| Formula | Symmetry | Functional | Result |
|---|---|---|---|
| Sn$_{4}$GaPt$_{3}$La$_{2}$ | No. 115 | DFT-r2SCAN | number of 5p electrons per tin atom in filled states 2.7; centre of gravity of the occupied Sn 5p states with respect to the Fermi energy -3.51 eV |
| HfZr2Pd2Cu2As4 | Pm | DFT-r2SCAN | number of 5d electrons per hafnium atom in filled states 3.0; centre of gravity of the occupied Hf 5d states with respect to the Fermi energy -3.24 eV; number of 4d electrons per zirconium atom in filled states 3.1; centre of gravity of the occupied Zr 4d states with respect to the Fermi energy -2.96 eV; number of 4d electrons per palladium atom in filled states 9.2; centre of gravity of the occupied Pd 4d states with respect to the Fermi energy -3.75 eV |
| NpPb$_{2}$TlO$_{8}$ | No. 65 | DFT-r2SCAN | number of 6p electrons per lead atom in filled states 0.9; centre of gravity of the occupied Pb 6p states with respect to the Fermi energy -4.70 eV; number of 6d electrons per neptunium atom in filled states 1.6; centre of gravity of the occupied Np 6d states with respect to the Fermi energy -4.54 eV; number of 5f electrons per neptunium atom in filled states 3.6; centre of gravity of the occupied Np 5f states with respect to the Fermi energy -2.45 eV |
| SnAu$_{3}$Ba$_{2}$ | No. 25 | DFT-r2SCAN | number of 5p electrons per barium atom in filled states 6.0; centre of gravity of the occupied Ba 5p states with respect to the Fermi energy -13.84 eV; number of 5d electrons per gold atom in filled states 9.8; centre of gravity of the occupied Au 5d states with respect to the Fermi energy -4.41 eV; number of 5s electrons per tin atom in filled states 1.7; centre of gravity of the occupied Sn 5s states with respect to the Fermi energy -7.21 eV |
| C$_{11}$H$_{11}$BrO$_{2}$ | No. 2 | r²SCAN+rVV10 | number of 2p electrons per carbon atom in filled states 2.8; VBM-referenced center of mass of the occupied C 2p partial DOS -4.76 eV; number of 1s electrons per hydrogen atom in filled states 0.7; VBM-referenced center of mass of the occupied H 1s partial DOS -5.54 eV; number of 2p electrons per oxygen atom in filled states 4.4; VBM-referenced center of mass of the occupied O 2p partial DOS -3.72 eV |
| Ru$_{6}$ZrHf$_{5}$ | No. 65 | DFT-r2SCAN | number of 5d electrons per hafnium atom in filled states 2.8; centre of gravity of the occupied Hf 5d states with respect to the Fermi energy -3.11 eV; number of 4d electrons per zirconium atom in filled states 2.9; centre of gravity of the occupied Zr 4d states with respect to the Fermi energy -3.09 eV; number of 4d electrons per ruthenium atom in filled states 7.4; centre of gravity of the occupied Ru 4d states with respect to the Fermi energy -2.93 eV |
| GdRbO$_{2}$ | No. 166 | DFT-r2SCAN | number of 2p electrons per oxygen atom in filled states 5.0; VBM-referenced center of mass of the occupied O 2p partial DOS -1.23 eV |
| Au$_{2}$LaBaSb$_{2}$ | No. 194 | r²SCAN+rVV10 | number of 5d electrons per gold atom in filled states 9.6; centre of gravity of the occupied Au 5d states with respect to the Fermi energy -4.85 eV; number of 5s electrons per antimony atom in filled states 1.7; centre of gravity of the occupied Sb 5s states with respect to the Fermi energy -9.47 eV; number of 5p electrons per antimony atom in filled states 4.1; centre of gravity of the occupied Sb 5p states with respect to the Fermi energy -2.62 eV |
| Hf3Ag2 | I4/mmm | DFT-r2SCAN | number of 5d electrons per hafnium atom in filled states 3.1; centre of gravity of the occupied Hf 5d states with respect to the Fermi energy -1.57 eV; number of 4d electrons per silver atom in filled states 9.7; centre of gravity of the occupied Ag 4d states with respect to the Fermi energy -5.49 eV |
| RuK$_{3}$Cl$_{6}$ | No. 14 | r²SCAN+rVV10 | number of 3p electrons per potassium atom in filled states 6.0; VBM-referenced center of mass of the occupied K 3p partial DOS -13.05 eV; number of 4d electrons per ruthenium atom in filled states 6.5; VBM-referenced center of mass of the occupied Ru 4d partial DOS -2.38 eV; number of 3p electrons per chlorine atom in filled states 5.6; VBM-referenced center of mass of the occupied Cl 3p partial DOS -3.15 eV |
| NiFeTi$_{2}$ | No. 123 | DFT-r2SCAN | number of 3d electrons per titanium atom in filled states 2.9; centre of gravity of the occupied Ti 3d states with respect to the Fermi energy -2.26 eV; number of 3d electrons per iron atom in filled states 6.9; centre of gravity of the occupied Fe 3d states with respect to the Fermi energy -2.04 eV; number of 3d electrons per nickel atom in filled states 8.8; centre of gravity of the occupied Ni 3d states with respect to the Fermi energy -2.59 eV |
| Ga$_{7}$CdBa$_{2}$ | No. 115 | DFT-r2SCAN | number of 4p electrons per gallium atom in filled states 2.4; centre of gravity of the occupied Ga 4p states with respect to the Fermi energy -2.98 eV |
| BeRb$_{2}$GeBr$_{6}$ | No. 146 | r²SCAN+rVV10 | number of 4p electrons per rubidium atom in filled states 6.0; VBM-referenced center of mass of the occupied Rb 4p partial DOS -10.34 eV; number of 4s electrons per germanium atom in filled states 1.9; VBM-referenced center of mass of the occupied Ge 4s partial DOS -5.73 eV; number of 4p electrons per germanium atom in filled states 1.8; number of 4p electrons per bromine atom in filled states 5.4 |
| Sn$_{5}$InFe$_{3}$ | No. 191 | DFT-r2SCAN | number of 3d electrons per iron atom in filled states 6.8; centre of gravity of the occupied Fe 3d states with respect to the Fermi energy -2.79 eV; number of 5s electrons per indium atom in filled states 1.7; centre of gravity of the occupied In 5s states with respect to the Fermi energy -4.26 eV; number of 5p electrons per indium atom in filled states 1.2; centre of gravity of the occupied In 5p states with respect to the Fermi energy -4.06 eV |
| C$_{4}$H$_{10}$N$_{4}$Si | No. 4 | r²SCAN+rVV10 | number of 1s electrons per hydrogen atom in filled states 0.8; VBM-referenced center of mass of the occupied H 1s partial DOS -4.96 eV |
| RuEuCa$_{2}$O$_{6}$ | No. 7 | DFT-r2SCAN | number of 5d electrons per europium atom in filled states 1.1; VBM-referenced center of mass of the occupied Eu 5d partial DOS -3.09 eV; number of 4f electrons per europium atom in filled states 6.3; VBM-referenced center of mass of the occupied Eu 4f partial DOS -1.03 eV; number of 4d electrons per ruthenium atom in filled states 5.5; VBM-referenced center of mass of the occupied Ru 4d partial DOS -4.23 eV |